Calculated properties

According to r²SCAN + spin-orbit coupling, electrons in CdC2O4·3H2O (P-1) (remark: The electrons are so heavy that they may hop rather than move in bands, which the calculation assumes) has a Seebeck coefficient at 900 K (doping 1e+18 per cm³) of -805 μV/K, a Seebeck coefficient at 900 K (doping 1e+19 per cm³) of -607 μV/K, a Seebeck coefficient at 900 K (doping 1e+20 per cm³) of -408 μV/K and a Seebeck coefficient at 900 K (doping 1e+21 per cm³) of -206 μV/K.
At the HSE06 + spin-orbit coupling level, holes in LaY₂In₃Te₆ (No. 12) shows a Seebeck coefficient at 900 K (doping 1e+18 per cm³) of 80 μV/K, a Seebeck coefficient at 900 K (doping 1e+19 per cm³) of 134 μV/K and a Seebeck coefficient at 900 K (doping 1e+20 per cm³) of 79 μV/K.
According to r²SCAN + spin-orbit coupling, holes in LiPF₆ (No. 148) (remark: The holes are so heavy that they may hop rather than move in bands, which the calculation assumes) has a Seebeck coefficient at 900 K (doping 1e+18 per cm³) of 957 μV/K, a Seebeck coefficient at 900 K (doping 1e+19 per cm³) of 758 μV/K, a Seebeck coefficient at 900 K (doping 1e+20 per cm³) of 560 μV/K and a Seebeck coefficient at 900 K (doping 1e+21 per cm³) of 361 μV/K.
According to r²SCAN + spin-orbit coupling, holes in ZnHfN₂ (No. 122) has a Seebeck coefficient at 900 K (doping 1e+18 per cm³) of 843 μV/K, a Seebeck coefficient at 900 K (doping 1e+19 per cm³) of 645 μV/K, a Seebeck coefficient at 900 K (doping 1e+20 per cm³) of 446 μV/K and a Seebeck coefficient at 900 K (doping 1e+21 per cm³) of 250 μV/K.
At the r²SCAN + spin-orbit coupling level, holes in K₂AgSb (No. 63) (remark: The undoped crystal's own electrons and holes change the coefficient by 10 μV/K or more up to 10¹⁸ per cm³ at 900 K, and the second set's often at heavier doping and lower temperature too. Those values hang on the gap, and on giving electrons and holes the same relaxation time. r2SCAN usually makes a gap too narrow. HSE06 gives these bands a gap of 1.67 eV) shows a Seebeck coefficient at 900 K (doping 1e+18 per cm³) of 795 μV/K, a Seebeck coefficient at 900 K (doping 1e+19 per cm³) of 608 μV/K, a Seebeck coefficient at 900 K (doping 1e+20 per cm³) of 410 μV/K and a Seebeck coefficient at 900 K (doping 1e+21 per cm³) of 218 μV/K.
According to HSE06 + spin-orbit coupling, electron carriers in c-Na₃PSe₄ has a Seebeck coefficient at 900 K (doping 1e+18 per cm³) of -549 μV/K, a Seebeck coefficient at 900 K (doping 1e+19 per cm³) of -353 μV/K and a Seebeck coefficient at 900 K (doping 1e+20 per cm³) of -168 μV/K.
At the r²SCAN + spin-orbit coupling level, holes in double perovskite Sr₂MgWO₆ (No. 87) shows a Seebeck coefficient at 900 K (doping 1e+18 per cm³) of 851 μV/K, a Seebeck coefficient at 900 K (doping 1e+19 per cm³) of 653 μV/K, a Seebeck coefficient at 900 K (doping 1e+20 per cm³) of 454 μV/K and a Seebeck coefficient at 900 K (doping 1e+21 per cm³) of 257 μV/K.
According to HSE06 + spin-orbit coupling, holes in hexagonal YInO₃ (No. 185) has a Seebeck coefficient at 900 K (doping 1e+18 per cm³) of 838 μV/K, a Seebeck coefficient at 900 K (doping 1e+19 per cm³) of 639 μV/K, a Seebeck coefficient at 900 K (doping 1e+20 per cm³) of 441 μV/K and a Seebeck coefficient at 900 K (doping 1e+21 per cm³) of 243 μV/K.
According to HSE06 + spin-orbit coupling, electron carriers in Ba₂ScTaS₆ (No. 14) has a Seebeck coefficient at 900 K (doping 1e+18 per cm³) of -694 μV/K, a Seebeck coefficient at 900 K (doping 1e+19 per cm³) of -496 μV/K, a Seebeck coefficient at 900 K (doping 1e+20 per cm³) of -299 μV/K and a Seebeck coefficient at 900 K (doping 1e+21 per cm³) of -111 μV/K.
At the HSE06 + spin-orbit coupling level, electron carriers in Na₂S₂O₇ (No. 2) shows a Seebeck coefficient at 900 K (doping 1e+18 per cm³) of -561 μV/K, a Seebeck coefficient at 900 K (doping 1e+19 per cm³) of -364 μV/K and a Seebeck coefficient at 900 K (doping 1e+20 per cm³) of -178 μV/K.
At the r²SCAN + spin-orbit coupling level, holes in KLaSi(CN₂)₄ (No. 18) shows a Seebeck coefficient at 900 K (doping 1e+18 per cm³) of 772 μV/K, a Seebeck coefficient at 900 K (doping 1e+19 per cm³) of 573 μV/K, a Seebeck coefficient at 900 K (doping 1e+20 per cm³) of 375 μV/K and a Seebeck coefficient at 900 K (doping 1e+21 per cm³) of 174 μV/K.
According to r²SCAN + spin-orbit coupling, holes in Sr(AsF6)F (P-1) has a Seebeck coefficient at 900 K (doping 1e+18 per cm³) of 791 μV/K, a Seebeck coefficient at 900 K (doping 1e+19 per cm³) of 593 μV/K, a Seebeck coefficient at 900 K (doping 1e+20 per cm³) of 395 μV/K and a Seebeck coefficient at 900 K (doping 1e+21 per cm³) of 198 μV/K.
At the r²SCAN + spin-orbit coupling level, holes in ZrCu2P2 (P-3m1) (remark: The undoped crystal's own electrons and holes change the coefficient by 10 μV/K or more up to 10²¹ per cm³ at 300 K, up to 10²¹ at 600 K and up to 10²¹ at 900 K, and the second set's often at heavier doping and lower temperature too. Those values, of which some even have their sign reversed, hang on the overlap, and on giving electrons and holes the same relaxation time. r2SCAN can close a real gap. HSE06 gives these bands no gap) shows a Seebeck coefficient at 900 K (doping 1e+18 per cm³) of -3 μV/K, a Seebeck coefficient at 900 K (doping 1e+19 per cm³) of -3 μV/K, a Seebeck coefficient at 900 K (doping 1e+20 per cm³) of -2 μV/K and a Seebeck coefficient at 900 K (doping 1e+21 per cm³) of 11 μV/K.
At the HSE06 + spin-orbit coupling level, holes in PtP2O7 (P21/c) shows a Seebeck coefficient at 900 K (doping 1e+18 per cm³) of 747 μV/K, a Seebeck coefficient at 900 K (doping 1e+19 per cm³) of 549 μV/K and a Seebeck coefficient at 900 K (doping 1e+20 per cm³) of 350 μV/K.
According to r²SCAN + spin-orbit coupling, electron carriers in SrGa₂S₄ (No. 66) has a Seebeck coefficient at 900 K (doping 1e+18 per cm³) of -588 μV/K, a Seebeck coefficient at 900 K (doping 1e+19 per cm³) of -392 μV/K, a Seebeck coefficient at 900 K (doping 1e+20 per cm³) of -215 μV/K and a Seebeck coefficient at 900 K (doping 1e+21 per cm³) of -85 μV/K.
At the HSE06 + spin-orbit coupling level, electrons in RuPSe (P21/c) shows a Seebeck coefficient at 900 K (doping 1e+18 per cm³) of -88 μV/K, a Seebeck coefficient at 900 K (doping 1e+19 per cm³) of -491 μV/K, a Seebeck coefficient at 900 K (doping 1e+20 per cm³) of -325 μV/K and a Seebeck coefficient at 900 K (doping 1e+21 per cm³) of -156 μV/K.
At the HSE06 + spin-orbit coupling level, holes in Ba5Au2O8 (I4/mmm) shows a Seebeck coefficient at 900 K (doping 1e+18 per cm³) of 780 μV/K, a Seebeck coefficient at 900 K (doping 1e+19 per cm³) of 581 μV/K, a Seebeck coefficient at 900 K (doping 1e+20 per cm³) of 384 μV/K and a Seebeck coefficient at 900 K (doping 1e+21 per cm³) of 195 μV/K.
According to HSE06 + spin-orbit coupling, holes in double perovskite Sr₂InSbO₆ has a Seebeck coefficient at 900 K (doping 1e+18 per cm³) of 820 μV/K, a Seebeck coefficient at 900 K (doping 1e+19 per cm³) of 622 μV/K, a Seebeck coefficient at 900 K (doping 1e+20 per cm³) of 424 μV/K and a Seebeck coefficient at 900 K (doping 1e+21 per cm³) of 229 μV/K.
According to HSE06 + spin-orbit coupling, electrons in Zr2Ni2AlSb (I-42d) has a Seebeck coefficient at 900 K (doping 1e+18 per cm³) of -328 μV/K, a Seebeck coefficient at 900 K (doping 1e+19 per cm³) of -416 μV/K, a Seebeck coefficient at 900 K (doping 1e+20 per cm³) of -282 μV/K and a Seebeck coefficient at 900 K (doping 1e+21 per cm³) of -112 μV/K.
At the r²SCAN + spin-orbit coupling level, holes in cubic YOF (No. 216) shows a Seebeck coefficient at 900 K (doping 1e+18 per cm³) of 991 μV/K, a Seebeck coefficient at 900 K (doping 1e+19 per cm³) of 792 μV/K, a Seebeck coefficient at 900 K (doping 1e+20 per cm³) of 594 μV/K and a Seebeck coefficient at 900 K (doping 1e+21 per cm³) of 396 μV/K.
According to HSE06 + spin-orbit coupling, electrons in Ba2SeO5 (I4mm) has a Seebeck coefficient at 900 K (doping 1e+18 per cm³) of -582 μV/K, a Seebeck coefficient at 900 K (doping 1e+19 per cm³) of -385 μV/K, a Seebeck coefficient at 900 K (doping 1e+20 per cm³) of -198 μV/K and a Seebeck coefficient at 900 K (doping 1e+21 per cm³) of -65 μV/K.
According to r²SCAN + spin-orbit coupling, electron carriers in Sr₂ZnGe₂O₇ melilite has a Seebeck coefficient at 900 K (doping 1e+18 per cm³) of -521 μV/K, a Seebeck coefficient at 900 K (doping 1e+19 per cm³) of -325 μV/K and a Seebeck coefficient at 900 K (doping 1e+20 per cm³) of -146 μV/K.
According to r²SCAN + spin-orbit coupling, holes in BaMgGe (No. 129) (remark: The undoped crystal's own electrons and holes change the coefficient by 10 μV/K or more up to 10²⁰ per cm³ at 300 K, up to 10²⁰ at 600 K and up to 10²¹ at 900 K, and the second set's often at heavier doping and lower temperature too. Those values hang on the overlap, and on giving electrons and holes the same relaxation time. r2SCAN can close a real gap. HSE06 gives these bands no gap) has a Seebeck coefficient at 900 K (doping 1e+18 per cm³) of 29 μV/K, a Seebeck coefficient at 900 K (doping 1e+19 per cm³) of 29 μV/K, a Seebeck coefficient at 900 K (doping 1e+20 per cm³) of 37 μV/K and a Seebeck coefficient at 900 K (doping 1e+21 per cm³) of 47 μV/K.
At the r²SCAN + spin-orbit coupling level, holes in BiSb₃Te₆ (No. 166) (remark: The undoped crystal's own electrons and holes change the coefficient by 10 μV/K or more up to 10¹⁸ per cm³ at 300 K, up to 10¹⁹ at 600 K and up to 10²⁰ at 900 K, and the second set's often at heavier doping and lower temperature too. Those values hang on the gap, and on giving electrons and holes the same relaxation time. r2SCAN usually makes a gap too narrow. HSE06 gives these bands a gap of 0.14 eV) shows a Seebeck coefficient at 900 K (doping 1e+18 per cm³) of 44 μV/K, a Seebeck coefficient at 900 K (doping 1e+19 per cm³) of 66 μV/K, a Seebeck coefficient at 900 K (doping 1e+20 per cm³) of 169 μV/K and a Seebeck coefficient at 900 K (doping 1e+21 per cm³) of 82 μV/K.